DFT results

## Fr₂ThPo₃ (C2/m, no. 12)
r2SCAN+rVV10 results
mean Bader charge (Fr): 0.74 e
mean Bader charge (Th): 1.96 e
mean Bader charge (Po): -1.14 e